First-principles data

According to DFT-r2SCAN, Y<sub>3</sub>RhPt<sub>2</sub>Al<sub>2</sub>Sn (space group Amm2, #38) has a mean Bader effective charge Q<sub>B</sub> of Y of 1.72 e, a mean Bader effective charge Q<sub>B</sub> of Rh of -2.64 e, a mean Bader effective charge Q<sub>B</sub> of Pt of -2.32 e, a mean Bader effective charge Q<sub>B</sub> of Al of 1.20 e and a mean Bader effective charge Q<sub>B</sub> of Sn of -0.29 e. At the r2SCAN+rVV10 level, C<sub>15</sub>H<sub>17</sub>BrN<sub>2</sub>O<sub>4</sub> (space group P2<sub>1</sub>, #4) shows a mean Bader effective charge Q<sub>B</sub> of C of 0.40 e, a mean Bader effective charge Q<sub>B</sub> of H of 0.09 e, a mean Bader effective charge Q<sub>B</sub> of O of -1.22 e, a mean Bader effective charge Q<sub>B</sub> of N of -1.29 e and a mean Bader effective charge Q<sub>B</sub> of Br of -0.16 e. At the r2SCAN+rVV10 level, C<sub>18</sub>H<sub>17</sub>F<sub>3</sub>N<sub>2</sub> (space group P-1, #2) shows a mean Bader effective charge Q<sub>B</sub> of C of 0.14 e, a mean Bader effective charge Q<sub>B</sub> of H of 0.06 e, a mean Bader effective charge Q<sub>B</sub> of N of -0.73 e and a mean Bader effective charge Q<sub>B</sub> of F of -0.68 e. According to r2SCAN+rVV10, Na3Sr2US6 (space group C2/m) has a mean Bader effective charge Q<sub>B</sub> of Na of 0.86 e, a mean Bader effective charge Q<sub>B</sub> of Sr of 1.51 e, a mean Bader effective charge Q<sub>B</sub> of U of 2.20 e and a mean Bader effective charge Q<sub>B</sub> of S of -1.30 e. At the DFT-r2SCAN level, SrCaCuAu (space group Amm2, #38) shows a mean Bader effective charge Q<sub>B</sub> of Sr of 1.31 e, a mean Bader effective charge Q<sub>B</sub> of Ca of 1.34 e, a mean Bader effective charge Q<sub>B</sub> of Cu of -1.01 e and a mean Bader effective charge Q<sub>B</sub> of Au of -1.63 e. At the r2SCAN+U+rVV10 level, nickel dioxide (space group R-3m, #166) shows a mean Bader effective charge Q<sub>B</sub> of Ni of 1.54 e and a mean Bader effective charge Q<sub>B</sub> of O of -0.77 e. According to DFT-r2SCAN, BaIrAs<sub>2</sub> (space group Cmcm, #63) has a mean Bader effective charge Q<sub>B</sub> of Ba of 1.30 e, a mean Bader effective charge Q<sub>B</sub> of Ir of -0.58 e and a mean Bader effective charge Q<sub>B</sub> of As of -0.36 e. At the DFT-r2SCAN level, Hf<sub>2</sub>RhCu (space group P4/mmm, #123) shows a mean Bader effective charge Q<sub>B</sub> of Hf of 1.49 e, a mean Bader effective charge Q<sub>B</sub> of Rh of -1.87 e and a mean Bader effective charge Q<sub>B</sub> of Cu of -1.10 e. At the DFT-r2SCAN level, BaHI<sub>3</sub>O<sub>9</sub> (space group P2<sub>1</sub>/c, #14) shows a mean Bader effective charge Q<sub>B</sub> of Ba of 1.71 e, a mean Bader effective charge Q<sub>B</sub> of H of 0.63 e, a mean Bader effective charge Q<sub>B</sub> of I of 2.69 e and a mean Bader effective charge Q<sub>B</sub> of O of -1.16 e. At the DFT-r2SCAN level, SrScPt<sub>2</sub>Zn<sub>2</sub> (space group P-3m1, #164) shows a mean Bader effective charge Q<sub>B</sub> of Sr of 1.42 e, a mean Bader effective charge Q<sub>B</sub> of Sc of 1.64 e, a mean Bader effective charge Q<sub>B</sub> of Pt of -1.58 e and a mean Bader effective charge Q<sub>B</sub> of Zn of 0.05 e. At the DFT-r2SCAN level, Pd<sub>2</sub>Cu<sub>3</sub>Au (space group P4/mmm, #123) shows a mean Bader effective charge Q<sub>B</sub> of Pd of -0.26 e, a mean Bader effective charge Q<sub>B</sub> of Cu of 0.29 e and a mean Bader effective charge Q<sub>B</sub> of Au of -0.35 e. At the DFT-r2SCAN level, LuAsP<sub>4</sub> (space group P2<sub>1</sub>/m, #11) shows a mean Bader effective charge Q<sub>B</sub> of Lu of 1.83 e, a mean Bader effective charge Q<sub>B</sub> of As of -0.36 e and a mean Bader effective charge Q<sub>B</sub> of P of -0.37 e. According to DFT-r2SCAN, InGa12Al6 (space group R-3m) has a mean Bader effective charge Q<sub>B</sub> of In of 0.15 e, a mean Bader effective charge Q<sub>B</sub> of Ga of -0.45 e and a mean Bader effective charge Q<sub>B</sub> of Al of 0.88 e. According to DFT-r2SCAN, ScFe2Pd9 (space group P4/mmm) has a mean Bader effective charge Q<sub>B</sub> of Sc of 1.66 e, a mean Bader effective charge Q<sub>B</sub> of Fe of 0.84 e and a mean Bader effective charge Q<sub>B</sub> of Pd of -0.37 e. At the r2SCAN+rVV10 level, C<sub>15</sub>H<sub>12</sub>N<sub>6</sub>O<sub>3</sub>Zn (space group P-1, #2) shows a mean Bader effective charge Q<sub>B</sub> of Zn of 1.44 e, a mean Bader effective charge Q<sub>B</sub> of C of 0.53 e, a mean Bader effective charge Q<sub>B</sub> of O of -1.19 e, a mean Bader effective charge Q<sub>B</sub> of N of -1.35 e and a mean Bader effective charge Q<sub>B</sub> of H of 0.19 e. According to DFT-r2SCAN, ordered Mg<sub>0.75</sub>Zn<sub>0.25</sub>O (space group P-43m, #215) has a mean Bader effective charge Q<sub>B</sub> of Mg of 1.73 e, a mean Bader effective charge Q<sub>B</sub> of Zn of 1.23 e and a mean Bader effective charge Q<sub>B</sub> of O of -1.60 e. According to DFT-r2SCAN, Mg<sub>5</sub>Pd (space group Cmmm, #65) has a mean Bader effective charge Q<sub>B</sub> of Mg of 1.07 e and a mean Bader effective charge Q<sub>B</sub> of Pd of -5.17 e. At the DFT-r2SCAN level, LiTi2N3 (space group Immm) shows a mean Bader effective charge Q<sub>B</sub> of Li of 0.88 e, a mean Bader effective charge Q<sub>B</sub> of Ti of 2.07 e and a mean Bader effective charge Q<sub>B</sub> of N of -1.67 e. At the DFT-r2SCAN level, PdPtAgB (space group R3m, #160) shows a mean Bader effective charge Q<sub>B</sub> of Pd of -0.07 e, a mean Bader effective charge Q<sub>B</sub> of Pt of -0.43 e, a mean Bader effective charge Q<sub>B</sub> of Ag of 0.08 e and a mean Bader effective charge Q<sub>B</sub> of B of 0.42 e. At the DFT-r2SCAN level, LaIr3Al2 (space group P6/mmm) shows a mean Bader effective charge Q<sub>B</sub> of La of 1.64 e, a mean Bader effective charge Q<sub>B</sub> of Ir of -1.91 e and a mean Bader effective charge Q<sub>B</sub> of Al of 2.05 e. At the DFT-r2SCAN level, MgAgGa<sub>3</sub> (space group P2<sub>1</sub>/m, #11) shows a mean Bader effective charge Q<sub>B</sub> of Mg of 1.57 e, a mean Bader effective charge Q<sub>B</sub> of Ag of -0.74 e and a mean Bader effective charge Q<sub>B</sub> of Ga of -0.28 e. At the r2SCAN+rVV10 level, Mg<sub>2</sub>GeBi (space group R3m, #160) shows a mean Bader effective charge Q<sub>B</sub> of Mg of 1.55 e, a mean Bader effective charge Q<sub>B</sub> of Ge of -1.89 e and a mean Bader effective charge Q<sub>B</sub> of Bi of -1.21 e. At the DFT-r2SCAN level, Ni5Cu7 (space group Cmmm) shows a mean Bader effective charge Q<sub>B</sub> of Ni of -0.03 e and a mean Bader effective charge Q<sub>B</sub> of Cu of 0.02 e. At the DFT-r2SCAN level, ordered Hf<sub>0.5</sub>Zr<sub>0.125</sub>Ti<sub>0.375</sub> (space group Pmm2, #25) shows a mean Bader effective charge Q<sub>B</sub> of Hf of 0.11 e, a mean Bader effective charge Q<sub>B</sub> of Zr of -0.33 e and a mean Bader effective charge Q<sub>B</sub> of Ti of -0.03 e. According to r2SCAN+rVV10, La<sub>6</sub>Co<sub>2</sub>Pd (space group P-31m, #162) has a mean Bader effective charge Q<sub>B</sub> of La of 0.76 e, a mean Bader effective charge Q<sub>B</sub> of Co of -1.51 e and a mean Bader effective charge Q<sub>B</sub> of Pd of -1.56 e. According to DFT-r2SCAN, Pt3Ga2S2 (space group R-3m) has a mean Bader effective charge Q<sub>B</sub> of Pt of -0.23 e, a mean Bader effective charge Q<sub>B</sub> of Ga of 0.79 e and a mean Bader effective charge Q<sub>B</sub> of S of -0.45 e. According to DFT-r2SCAN, Na<sub>2</sub>NpPuS<sub>4</sub> (space group P2/m, #10) has a mean Bader effective charge Q<sub>B</sub> of Na of 0.87 e, a mean Bader effective charge Q<sub>B</sub> of Np of 1.88 e, a mean Bader effective charge Q<sub>B</sub> of Pu of 1.80 e and a mean Bader effective charge Q<sub>B</sub> of S of -1.35 e. According to DFT-r2SCAN, ordered W<sub>0.25</sub>Mo<sub>0.75</sub> (space group P4/mmm, #123) has a mean Bader effective charge Q<sub>B</sub> of W of -0.10 e and a mean Bader effective charge Q<sub>B</sub> of Mo of 0.03 e. At the DFT-r2SCAN level, Ca3Ru2Ga9 (space group Immm) shows a mean Bader effective charge Q<sub>B</sub> of Ca of 1.34 e, a mean Bader effective charge Q<sub>B</sub> of Ru of -0.78 e and a mean Bader effective charge Q<sub>B</sub> of Ga of -0.27 e. At the r2SCAN+rVV10 level, Ba(SeH)I (space group C2/m) shows a mean Bader effective charge Q<sub>B</sub> of Ba of 1.51 e, a mean Bader effective charge Q<sub>B</sub> of H of -0.08 e, a mean Bader effective charge Q<sub>B</sub> of Se of -0.66 e and a mean Bader effective charge Q<sub>B</sub> of I of -0.78 e. At the DFT-r2SCAN level, LiAgZnF<sub>4</sub> (space group Imma, #74) shows a mean Bader effective charge Q<sub>B</sub> of Li of 0.92 e, a mean Bader effective charge Q<sub>B</sub> of Ag of 0.74 e, a mean Bader effective charge Q<sub>B</sub> of Zn of 1.50 e and a mean Bader effective charge Q<sub>B</sub> of F of -0.79 e. At the DFT-r2SCAN level, ZrTi<sub>2</sub>TaN<sub>4</sub> (space group P2/m, #10) shows a mean Bader effective charge Q<sub>B</sub> of Zr of 1.97 e, a mean Bader effective charge Q<sub>B</sub> of Ti of 1.80 e, a mean Bader effective charge Q<sub>B</sub> of Ta of 2.01 e and a mean Bader effective charge Q<sub>B</sub> of N of -1.89 e.